Calculated properties

Compound; Space group; Case; Method; Result
tetragonal Sr3CaZn2; P4/mmm; -; r2SCAN; "a-axis length 3.928 Å; lattice parameter c 13.89 Å"
orthorhombic Na2TlYF8; Pmmm; -; r2SCAN; "hole effective mass along [001] 2.1 m₀; a-axis hole effective mass 2.2 m₀; hole effective mass along b 19 m₀"
trigonal scandium tellurate (Sc2TeO6); P321; temp. 300 K; r2SCAN; "lattice heat conductivity 7.2 W/mK; κ_L (isotopically pure) 7.3 W/mK; phonon thermal conductivity for a grain size of 100 nm 4.4 W/mK; lattice contribution to the thermal diffusivity 2.8 mm²/s; constant-volume heat capacity 2.56 MJ/(m³ K); heat-capacity-weighted anharmonic linewidth-to-frequency ratio in percent 1.3"
monoclinic Sn2GeTe3Se; Cm; -; r2SCAN; formation energy -0.17 eV atom⁻¹
monoclinic RbCrSbCl6; C2; -; r2SCAN+U+rVV10; "energy above the ground-state hull 91 meV/atom; D_calc 2.83 g/cm3; formation enthalpy with spin-orbit coupling -1.374 eV atom⁻¹"
La3Ni3Si; C2/m; -; r2SCAN; "average Bader charge of La 1.20 e; average Bader charge of Ni -1.03 e; average Bader charge of Si -0.50 e"
orthorhombic LaMn2SiN; Cmcm; -; PBEsol+DMFT; "largest lasting magnetic moment of any d shell in the paramagnetic regime 3.553 Bohr magnetons; largest instantaneous d-shell moment m_inst 3.762 Bohr magnetons"
Y2MgZn16; R3m; -; r2SCAN; "average Bader charge of Y 1.61 e; average Bader charge of Mg 1.53 e; average Bader charge of Zn -0.30 e"
CuZn2GaSe4; I-4; -; r2SCAN; atomic volume 22.2 A^3/atom
rhombohedral ScCuS2; R-3m; -; HSE06; effective mass of electrons 0.70 m₀
orthorhombic GaPSe4; P222; -; HSE06; calculated energy gap 2.52 eV
hexagonal AlZr4N3; P6_3/mmc; -; r2SCAN; atomic volume 14.2 A^3/atom